Calculated properties

ordered Sr₀.₅Ca₀.₅O (I4₁/amd, tetragonal), Cl_O defect, in the growth that favours it most | r2SCAN with HSE06 band edges (remark: further charges may be stable) | formation energy with Fermi level in mid gap: 0.25 eV
ScY₃O₆ (Cmc2₁, orthorhombic), V_Y defect, site 8b at 0.2 0.39 0.05, in the growth that favours it most | r2SCAN with HSE06 band edges | formation energy with Fermi level in mid gap: 2.02 eV